Rb₂LaBiTe₃S (Pm)
functional: r²SCAN
volume of the conventional unit cell: 304.5 Å³
number of atoms in the cell: 8

Ti₃GeO₈ (P2/m)
functional: r²SCAN
conventional cell volume: 121.7 Å³
number of atoms in the cell: 12

wurtzite-derived Zn₂PN₃
functional: GGA-PBEsol
volume of the conventional unit cell: 249.3 Å³
number of formula units Z: 4
volume per atom: 10.39 Å³

AgBaBi intermetallic (P6̄m2)
functional: GGA-PBEsol
cell volume (3 atoms): 98.05 Å³

zirconium zinc carbide (Zr₂ZnC) (P6₃/mmc)
functional: r²SCAN
cell volume V: 136.6 Å³
number of formula units Z: 2

barium aluminum oxide (Ba₄Al₆O₁₃) (I4̄3m)
functional: GGA-PBEsol
conventional cell volume: 801.8 Å³
number of formula units Z: 2

lithium aluminate (P3m1)
functional: GGA-PBEsol
volume of the conventional unit cell: 39.86 Å³
number of formula units Z: 1

Pb7S2Se2Te3 (C2/m)
functional: r²SCAN
unit cell volume: 865.4 Å³
number of formula units Z: 2